Calculated properties

With r2SCAN, we obtain for Y6GaSn2 (P-62m) a Sn 5s electron count per atom (filled states) of 1.4, an occupied Sn 5s band center relative to the Fermi level of -7.37 eV, a Sn 5p electron count per atom (filled states) of 3.3 and an occupied Sn 5p band center relative to the Fermi level of -1.97 eV.
With HSE06, we obtain for Ca₂BaGe₃O₉(001) (P1̄, No. 2) (terminated by O over 2 O, from the bulk band edges) a surface ionisation energy of 6.78 eV.
With HSE06, we obtain for PtCuTeO₆ (C2/c, No. 15) a calculated band gap of 2.54 eV.
With r2SCAN+rVV10, we obtain for Ca6Sb2AsP (P21/c) (remark: without LO-TO splitting) a top zone-centre optical mode of 305 cm-1.
With r2SCAN, we obtain for K4UO2(CO3)3 (C2/c) a K/G of 2.08, a speed of longitudinal sound waves of 3.90 km/s, a transverse sound velocity of 2.11 km/s, a vm of 2.36 km/s, a T_Debye of 284 K and a κ_min of 0.74 W m⁻¹ K⁻¹.
With r2SCAN, we obtain for CuZnCa (P4/nmm, No. 129) an ab-plane electron-phonon resistivity at 300 K of 11.57 μΩ cm, a phonon resistivity ρph parallel to c at T = 300 K of 38.41 μΩ cm, an electron-phonon coupling strength λ of 0.409 and an electron mean free path at 300 K of 8.208 nm.
Calculations on In₂AgLiS₄ (I4̄, No. 82) with PET-MAD-S 1.6 (machine-learned potential) yield a Voigt–Reuss–Hill shear modulus of 15.21 GPa, an isotropic Young's modulus in the Voigt–Reuss–Hill (VRH) scheme of 41.10 GPa, a c11 of 56.40 GPa, a c12 of 38.22 GPa, a c13 of 41.69 GPa and a c33 of 59.21 GPa.
Calculations on niobium subcarbide (Nb₂C) (P3̄m1, No. 164) (ε_biax = +0.8% in the (101̄0) plane) with MS-B86bl yield a V/N of 14.2 Å³/atom.